Within r²SCAN, orthorhombic Ni-Cu-Al compound NiCu2Al3 [Cmmm, orthorhombic] is found to have a unit cell volume of 149.4 Å³, a number of atoms in the cell of 12 and a volume per atom of 12.45 Å³. tetragonal UAsS [I4/mmm, tetragonal] was studied in PBEsol, where its unit cell volume (Z = 4) equals 228.8 Å³. Within r2SCAN+rVV10, monoclinic Ca-Ag-Pd-Zn compound Ca4AgPd3Zn2 [C2, monoclinic] is found to have a unit cell volume (Z = 2) of 429.3 Å³. CsCl-type PdAl was studied in PBEsol, where its unit cell volume equals 28.17 Å³ and its number of formula units Z equals 1. Within r2SCAN+D3(BJ), tetragonal Zr-Au-In compound Zr4AuIn3 [P4/mmm, tetragonal] is found to have a unit cell volume of 167.5 Å³ and a number of formula units Z of 1. Within PBEsol, hexagonal CaYSe2 (calcium yttrium selenide) [P63/mmc, hexagonal] is found to have a unit cell volume of 193.3 Å³ and a number of atoms in the cell of 8. sulvanite-type Cu3TaS4 [P-43m, cubic] was studied in PBE, where its unit cell volume (Z = 1) equals 171.8 Å³. trigonal Bi2MgTe3I2 [P-3m1, trigonal] was studied in r2SCAN+rVV10, where its unit cell volume equals 284.4 Å³, its number of atoms in the cell equals 8 and its volume per atom equals 35.55 Å³.